Computed values

Ag₂CdSiSe₂S₂ (Fmm2, no. 42), holes in the valence band by r²SCAN + SOC (remark: The undoped crystal's own electrons and holes change the coefficient by 10 μV/K or more up to 10¹⁸ per cm³ at 900 K, and the second set's often at heavier doping and lower temperature too. Those values hang on the gap, and on giving electrons and holes the same relaxation time. r2SCAN usually makes a gap too narrow. HSE06 gives these bands a gap of 1.54 eV) → maximum PF/τ at 300 K 9.3 ×10¹⁰ W/(m K² s), maximum PF/τ at 600 K 23 ×10¹⁰ W/(m K² s), maximum PF/τ at 900 K 35 ×10¹⁰ W/(m K² s)
maricite-type NaFePO₄ by r²SCAN+U → theoretical Eg 3.25 eV
VMnAlC (P-3m1, no. 164) by r²SCAN → N_3d(EF) of V in states/(eV·V atom) 1.02, N_3d(EF) of Mn in states/(eV·Mn atom) 0.54, N_3p(EF) of Al in states/(eV·Al atom) 0.12, N_2p(EF) of C in states/(eV·C atom) 0.042
Rh₄Zn₃Al (I4/mmm, no. 139) by r²SCAN → average DOS within approximately ±0.2 eV of the Fermi level 0.378 states/eV per atom
ZrCo₂SiC (Cmcm, no. 63) by r²SCAN → theoretical Eg 0.00 eV
CsLiNbCl₆ (P-31c, no. 163) by r²SCAN+rVV10 → dNN(Nb–Cl) 2.42 angstrom, dNN(Li–Cl) 2.52 angstrom, dNN(Cs–Cl) 3.42 angstrom
Ge₂ON₂ (Cmc2₁, no. 36), Va_O by r²SCAN with HSE06 band edges → (2+/0) thermodynamic transition level above the valence band edge 1.09 eV, (2+/0) thermodynamic transition level below the conduction band edge 3.35 eV, (0/1-) thermodynamic transition level above the valence band edge 4.25 eV, (0/1-) thermodynamic transition level below the conduction band edge 0.18 eV
Pd₅GaSb (P4/mmm, no. 123) by r²SCAN → color coordinate L* 86, a* 0.00, b* (CIELAB color) 6, CIELAB chroma 6
Ni3MoTe4 (P-43m) by r²SCAN → d ln M/d ln V 0.18, bulk modulus of elasticity 45.5 GPa
K₂AlF₅ (P4/mmm, no. 123) by r²SCAN → theoretical Eg 7.44 eV
Y6Ag4AlGa (I4/mmm) by rev-vdW-DF2 (remark: doubtful: it includes the strain energy of another functional's geometry) → enthalpy of mixing ΔH_mix from the P4/mmm end members Y₃Ag₂Al and Y₃Ag₂Ga 3.102 meV per atom
La₂Zn₃In₃ (Pmmm, no. 47) by r²SCAN → indium 5s occupation number per atom 1.3, centroid of the occupied In 5s PDOS (EF = 0) -5.11 eV, indium 5p occupation number per atom 2.2, centroid of the occupied In 5p PDOS (EF = 0) -2.27 eV
Ni₄Cu₃ (R3, no. 146), on the lattice of Pt4Cu3 by PBEsol → wavenumber of the lowest-lying optical phonon at the Brillouin zone centre (negative if imaginary) 98.86 cm^-1
Hf₂Sb₃Te (Cm, no. 8) by r²SCAN+rVV10 → elastic stiffness C44 80.6 GPa, elastic stiffness C55 50.8 GPa, elastic stiffness C66 40.8 GPa, elastic stiffness C15 3.8 GPa, elastic stiffness C25 4.1 GPa, elastic stiffness C35 -11.6 GPa
Rb₂AgZnF₆ (I4/mmm, no. 139) by r²SCAN shifted to the HSE06 gap → ordinary index no at 589 nm (E ⊥ c) 2.22, index of refraction for c-polarized light (589 nm) 1.82
AgGa₂AsSe₂ (I-4m2, no. 119), Mg_Ga, in the growth that favours it most by r²SCAN+rVV10 with HSE06 band edges (remark: further charges may be stable) → defect formation energy with EF halfway between the VBM and CBM 0.96 eV
Ni₂CrTi₃(PO₄)₆ (R3, no. 146), at 300 K by r²SCAN+U → 3rd-order/2nd-order force ratio in percent for thermal displacements with classical statistics 14, percent of heat-carrying phonon scattering due to four-phonon processes 16, wave-like tunneling share of κL in percent 22
C12H12Ho2N2O16 (P-1) by r²SCAN+rVV10 → elastic stiffness C11 56.9 GPa, elastic stiffness C12 35.8 GPa, elastic stiffness C13 37.7 GPa, elastic stiffness C22 68.1 GPa, elastic stiffness C23 34.8 GPa, elastic stiffness C33 59.0 GPa
Ta₂CSb₂ (R-3m, no. 166) by r²SCAN+rVV10 → real part of the dielectric constant at a wavelength of 633 nm 6.6, imaginary permittivity ε″ at 633 nm 20
Tl2Ba2CuO6 (I4/mmm) by r²SCAN → elastic stiffness C11 138 GPa, elastic stiffness C12 52.4 GPa, elastic stiffness C13 58.1 GPa, elastic stiffness C33 131 GPa, elastic stiffness C44 39.8 GPa, elastic stiffness C66 48.1 GPa
Cd₂Zn₂S₃Te (R3m, no. 160) by Stillinger-Weber (force field) → wavenumber of the lowest-lying optical phonon at the Brillouin zone centre (negative if imaginary) 48.90 cm^-1
MgRh₂Se₄ (Fd-3m, no. 227) by r²SCAN → electron effective mass m* 0.39 m₀
Cu₂Ga₃ (C2/c, no. 15) by r²SCAN → g(EF) 0.30 per eV per atom
La₂Rh₃In (R-3m, no. 166) by r²SCAN → average Bader volume per La atom 21.1 Å³, average Bader volume per Rh atom 21.1 Å³, average Bader volume per In atom 17.7 Å³
Zr6IrSn (Pm-3) by r²SCAN → closest Zr–Zr contact distance 2.64 angstrom, dNN(Zr–Ir) 3.06 angstrom, dNN(Zr–Sn) 3.11 angstrom
Ni₄PdAu (F-43m, no. 216) by r²SCAN → ΔEf 0.09 eV per atom
ZnTi4N3 (P63/mmc) by r²SCAN → average Bader volume per Zn atom 20.4 Å³, average Bader volume per Ti atom 8.9 Å³, average Bader volume per N atom 11.2 Å³
Sr₃Ga₂As₄ (C2/c, no. 15), (110) surface, terminated by half a plane of Sr, with As beneath by r²SCAN+rVV10 → out-of-plane displacement of outer strontium atoms (positive away from the slab centre) -0.21 angstrom
K₂TiO₂Se (C2/c, no. 15) by r²SCAN → electron effective mass along c 1.1 m₀, effective mass of electrons along the crystallographic b axis 2.1 m₀, effective mass of electrons along the crystallographic a axis 8.4 m₀
PdSn3P4 (Pc) by SevenNet-l3i5 (machine-learned potential) → shear modulus (VRH average) 11.31 GPa, Hill Young's modulus EH 31.41 GPa, maximum phonon frequency at Γ (simulation cell) 368.0 cm^-1, energy difference ΔE with respect to the I-42m ordered configuration 6.445 meV per atom, polycrystalline Poisson's ratio ν (Hill average) 0.388, vL (polycrystal) 3.541 km/s
Sr₂Pt₄Zn₃Sn (P-4m2, no. 115) by r²SCAN → ΔEf -0.77 eV per atom
BaMnO₂Se (Cmcm, no. 63) by r²SCAN → rms displacement u_rms of Ba along [100] at T = 298 K 0.083 angstrom, u_rms(Ba) along b at 298 K 0.121 angstrom, square root of the c-axis mean-square displacement (MSD) of Ba at 298 K 0.112 angstrom, rms displacement u_rms of Mn along [100] at T = 298 K 0.075 angstrom, u_rms(Mn) along b at 298 K 0.108 angstrom, square root of the c-axis mean-square displacement (MSD) of Mn at 298 K 0.076 angstrom